1. Hf7TiO16 (space group P1), neutral Ti vacancy, Ti-rich: DFT-r2SCAN formation enthalpy 14.06 eV
2. Sc₂CoNiGa₁₀ (space group P4/mmm, No. 123), neutral C interstitial, 28-atom host supercell, chemical potentials taken from the elemental phases: DFT (LDA) (remark: doubtful: it includes the strain energy of another functional's geometry) formation enthalpy 1.85 eV
3. CaTlTeI (space group R3m, No. 160), neutral missing Ca atom, 28-atom host supercell, chemical potentials taken from the elemental phases: rVV10 (remark: doubtful) formation enthalpy 4.94 eV
4. ZrFe₆P₄ (space group P-6m2, No. 187), neutral P-on-Fe antisite (11-fold site), 33-atom host supercell, chemical potentials taken from the elemental phases: MACE-MPA-0 (machine-learned potential) formation enthalpy 1.94 eV
5. Sn3Ge2SiN8 (space group R3m), neutral N vacancy (site 4 of 4), 56-atom cell, from the pure elements: DFT-r2SCAN formation enthalpy 1.87 eV
6. Ba₄Sr₄Zn₄TaW₃O₂₄ (space group P-43m, No. 215), neutral missing O atom, O-rich: DFT-r2SCAN formation enthalpy -0.18 eV
7. SrAg₂GeS₄ (space group I222, No. 23), neutral missing S atom, S-rich: DFT-r2SCAN formation enthalpy 1.79 eV
8. La2TiIr3Si4 (space group P-4m2), neutral H interstitial, 30-atom cell, from the pure elements: SevenNet-l3i5 (machine-learned potential) formation enthalpy -0.19 eV
9. SrPd₄Bi₂ (space group I4/mcm, No. 140), neutral Bi-on-Pd antisite, 28-atom host supercell, chemical potentials taken from the elemental phases: PET-OMAD-S (machine-learned potential) formation enthalpy 1.07 eV
10. In₂AlN₃ (space group P3m1, No. 156), neutral missing N atom (site 2 of 6), 36-atom host supercell, chemical potentials taken from the elemental phases: SevenNet-l3i5 (machine-learned potential) formation enthalpy 1.25 eV
11. orthorhombic chrome carbide, neutral missing Cr atom, 4c position, (x, y, z) = (0.02, 0.25, 0.1), chromium-rich environment: DFT-r2SCAN formation enthalpy 1.98 eV
12. PdAu3In3Sn3 (space group P3m1), neutral Au vacancy (next to 1 Au, 1 In and 6 Sn), 30-atom cell, from the pure elements: PET-OMat-S (machine-learned potential) formation enthalpy 1.05 eV
13. La₃IrNi₂Sn₃ (space group P31m, No. 157), neutral Ir-on-La antisite, 27-atom host supercell, chemical potentials taken from the elemental phases: SevenNet-l3i5 (machine-learned potential) formation enthalpy 3.09 eV
14. BaB12H12 (space group P31c), neutral H vacancy, site 6c at 0.09 0.42 0.82, H-rich: DFT-r2SCAN formation enthalpy 2.08 eV
15. Mg₂CrMn₃S₈ (space group R-3m, No. 166), neutral missing S atom (next to 1 Cr, 1 Mg and 2 Mn), 28-atom host supercell, chemical potentials taken from the elemental phases: DFT-HSE06 (remark: doubtful: it includes the strain energy of another functional's geometry) formation enthalpy -0.10 eV
16. CaYIr₄ (space group F-43m, No. 216), neutral B interstitial, 24-atom host supercell, chemical potentials taken from the elemental phases: DFT-PBEsol formation enthalpy 1.54 eV
17. Ba₃Al₄O₉ (space group P-1, No. 2), neutral missing Al atom, Al-rich chemical potentials, position 2i, (x, y, z) = (0.43, 0.82, 0.91): DFT-r2SCAN formation enthalpy 11.30 eV
18. SrPd2Si2 (space group I4/mmm), neutral Sr vacancy, Sr-rich: DFT-r2SCAN formation enthalpy 3.59 eV
19. MgCd5Se2Te4 (space group P3m1), neutral Se vacancy (site 1 of 2), 36-atom cell, from the pure elements: DFT-HSE06 (remark: doubtful: it includes the strain energy of another functional's geometry) formation enthalpy 3.29 eV
20. AgIr₂O₆ (space group P-31m, No. 162), neutral missing O atom, O-rich: DFT-r2SCAN formation enthalpy 2.37 eV
21. Mg3Nb6O11 (space group P-3m1), neutral Mg vacancy, site 1a at 0 0 0, Mg-rich: DFT-r2SCAN formation enthalpy 3.41 eV
22. TaRhGe (space group Pnma, No. 62), neutral missing Rh atom, Rh-rich: DFT-r2SCAN formation enthalpy 1.93 eV
23. Ir₂CuAl₄ (space group R-3m, No. 166), neutral missing Cu atom, 49-atom host supercell, chemical potentials taken from the elemental phases: r²SCAN+SOC (remark: doubtful: it includes the strain energy of another functional's geometry) formation enthalpy 0.72 eV
24. Cs₂WClBr₅ (space group I4mm, No. 107), neutral W-on-Br antisite (site 1 of 2), 36-atom host supercell, chemical potentials taken from the elemental phases: DFT-r2SCAN formation enthalpy 6.68 eV
25. Sc2BiSe (space group R3m), neutral Sc vacancy (site 2 of 2), 28-atom cell, from the pure elements: DFT-PBEsol formation enthalpy 2.01 eV
26. In₂Ga₃P₃S₃ (space group Pm, No. 6), neutral missing S atom (2-fold site), 33-atom host supercell, chemical potentials taken from the elemental phases: DFT-HSE06 (remark: doubtful: it includes the strain energy of another functional's geometry) formation enthalpy 1.27 eV
27. TiNi5Cu2 (space group I4/mmm), neutral Ti vacancy, 32-atom cell, from the pure elements: DFT-PBEsol formation enthalpy 4.12 eV
28. Al4P3As (space group Pmm2), neutral As vacancy, 32-atom cell, from the pure elements: DFT-PBEsol formation enthalpy 3.73 eV
29. La₂NiIn₁₀ (space group I4/mmm, No. 139), neutral missing La atom, 26-atom host supercell, chemical potentials taken from the elemental phases: DFT-r2SCAN (remark: doubtful) formation enthalpy 2.22 eV